Calculated properties

According to r2SCAN, Mg5Ag2Ga [Pbam, #55] has a second-order elastic constant C44 of 40.5 GPa, a second-order elastic constant C55 of 21.8 GPa and a second-order elastic constant C66 of 9.8 GPa.
According to r2SCAN+U, NiTe2O5 [Pnma, #62] has a second-order elastic constant C44 of 37.9 GPa, a second-order elastic constant C55 of 26.3 GPa and a second-order elastic constant C66 of 36.0 GPa.
At the r2SCAN+rVV10 level, C14H14O2S2 [P-1] shows a second-order elastic constant C24 of -3.1 GPa, a second-order elastic constant C25 of 3.6 GPa, a second-order elastic constant C26 of -3.2 GPa, a second-order elastic constant C34 of 4.7 GPa, a second-order elastic constant C35 of 3.0 GPa and a second-order elastic constant C36 of 3.7 GPa.
According to r2SCAN+rVV10, C4H5O4NS [P-1, #2] has a second-order elastic constant C11 of 20.4 GPa, a second-order elastic constant C12 of 13.4 GPa, a second-order elastic constant C13 of 8.6 GPa, a second-order elastic constant C22 of 21.9 GPa, a second-order elastic constant C23 of 10.2 GPa and a second-order elastic constant C33 of 20.6 GPa.
According to r2SCAN+rVV10, C22H22O4 [P-1, #2] has a second-order elastic constant C24 of -0.2 GPa, a second-order elastic constant C25 of 1.7 GPa, a second-order elastic constant C26 of -1.2 GPa, a second-order elastic constant C34 of 2.4 GPa, a second-order elastic constant C35 of -8.9 GPa and a second-order elastic constant C36 of 0.4 GPa.
According to r2SCAN, Cu2GeS3 [Fdd2, #43] has a second-order elastic constant C11 of 138 GPa, a second-order elastic constant C12 of 38.7 GPa, a second-order elastic constant C13 of 66.7 GPa, a second-order elastic constant C22 of 144 GPa, a second-order elastic constant C23 of 66.7 GPa and a second-order elastic constant C33 of 113 GPa.
According to r2SCAN, Ba6RhPt2Ag [R3, #146] has a second-order elastic constant C11 of 35.0 GPa, a second-order elastic constant C12 of 18.0 GPa, a second-order elastic constant C13 of 17.6 GPa, a second-order elastic constant C33 of 33.8 GPa, a second-order elastic constant C44 of 11.9 GPa and a second-order elastic constant C14 of -1.2 GPa.
According to r2SCAN+rVV10, Nb3SbTe3 [P63/m] has a second-order elastic constant C11 of 107 GPa, a second-order elastic constant C12 of 41.2 GPa, a second-order elastic constant C13 of 57.4 GPa, a second-order elastic constant C33 of 126 GPa and a second-order elastic constant C44 of 63.6 GPa.
At the r2SCAN level, Ga2TaSbO8 [Cmmm, #65] shows a second-order elastic constant C44 of 120 GPa, a second-order elastic constant C55 of 101 GPa and a second-order elastic constant C66 of 52.1 GPa.
At the r2SCAN+rVV10 and r2SCAN level, C3H9Cl3GaOP [Cc, #9] shows a second-order elastic constant C46 of 1.6 GPa.
According to r2SCAN, Hf5TaC6 [C2/m] has a second-order elastic constant C44 of 217 GPa, a second-order elastic constant C55 of 215 GPa, a second-order elastic constant C66 of 209 GPa, a second-order elastic constant C15 of -9.7 GPa, a second-order elastic constant C25 of 10.4 GPa and a second-order elastic constant C35 of 0.2 GPa.
According to r2SCAN, Sr6CuRu2O12 [C2/m, #12] has a second-order elastic constant C44 of 63.9 GPa, a second-order elastic constant C55 of 63.4 GPa, a second-order elastic constant C66 of 22.1 GPa, a second-order elastic constant C15 of -0.1 GPa, a second-order elastic constant C25 of 0.0 GPa and a second-order elastic constant C35 of 0.4 GPa.
At the r2SCAN+rVV10 and r2SCAN level, BaAl4Se7 [Pc, #7] shows a second-order elastic constant C46 of 0.0 GPa.
According to r2SCAN+rVV10, PO2F [P212121] has a second-order elastic constant C44 of 15.1 GPa, a second-order elastic constant C55 of 26.5 GPa and a second-order elastic constant C66 of 22.6 GPa.
At the r2SCAN level, Sr2BiPdO6 [P21/c, #14] shows a second-order elastic constant C11 of 205 GPa, a second-order elastic constant C12 of 119 GPa, a second-order elastic constant C13 of 103 GPa, a second-order elastic constant C22 of 202 GPa, a second-order elastic constant C23 of 86.4 GPa and a second-order elastic constant C33 of 241 GPa.
According to r2SCAN, Sr3Zn2Ga4 [C2/m, #12] has a second-order elastic constant C11 of 71.5 GPa, a second-order elastic constant C12 of 34.6 GPa, a second-order elastic constant C13 of 22.0 GPa, a second-order elastic constant C22 of 85.1 GPa, a second-order elastic constant C23 of 30.8 GPa and a second-order elastic constant C33 of 81.9 GPa.
According to r2SCAN, MgRuRhSi [F-43m, #216] has a second-order elastic constant C11 of 386 GPa, a second-order elastic constant C12 of 120 GPa and a second-order elastic constant C44 of 94.5 GPa.
According to r2SCAN+rVV10, BaTaSbS6 [P312, #149] has a second-order elastic constant C11 of 91.6 GPa, a second-order elastic constant C12 of 55.8 GPa, a second-order elastic constant C13 of 29.2 GPa, a second-order elastic constant C33 of 42.1 GPa, a second-order elastic constant C44 of 15.7 GPa and a second-order elastic constant C15 of -13.1 GPa.
At the r2SCAN level, SrMg2(PO4)2 [P-3, #147] shows a second-order elastic constant C15 of -0.5 GPa.
According to r2SCAN+rVV10, La2YScSb4 [P2/m, #10] has a second-order elastic constant C44 of 51.2 GPa, a second-order elastic constant C55 of 50.4 GPa, a second-order elastic constant C66 of 36.5 GPa, a second-order elastic constant C15 of -18.8 GPa, a second-order elastic constant C25 of 19.3 GPa and a second-order elastic constant C35 of -0.3 GPa.
At the r2SCAN level, BaSr4Ca4 [I4/mmm, #139] shows a second-order elastic constant C11 of 26.4 GPa, a second-order elastic constant C12 of 2.0 GPa, a second-order elastic constant C13 of 11.5 GPa, a second-order elastic constant C33 of 18.4 GPa, a second-order elastic constant C44 of 12.4 GPa and a second-order elastic constant C66 of 3.1 GPa.
At the r2SCAN level, GeAs2O7 [P-1, #2] shows a second-order elastic constant C44 of 63.4 GPa, a second-order elastic constant C55 of 51.4 GPa, a second-order elastic constant C66 of 34.9 GPa, a second-order elastic constant C14 of 10.9 GPa, a second-order elastic constant C15 of 12.6 GPa and a second-order elastic constant C16 of -11.7 GPa.
At the r2SCAN level, Sc4ZnS2 [Cmcm, #63] shows a second-order elastic constant C11 of 152 GPa, a second-order elastic constant C12 of 72.3 GPa, a second-order elastic constant C13 of 43.2 GPa, a second-order elastic constant C22 of 128 GPa, a second-order elastic constant C23 of 58.6 GPa and a second-order elastic constant C33 of 163 GPa.
According to r2SCAN, Ta3Fe8In [P3m1, #156] has a second-order elastic constant C11 of 312 GPa, a second-order elastic constant C12 of 112 GPa, a second-order elastic constant C13 of 99.7 GPa, a second-order elastic constant C33 of 328 GPa, a second-order elastic constant C44 of 73.5 GPa and a second-order elastic constant C14 of 2.0 GPa.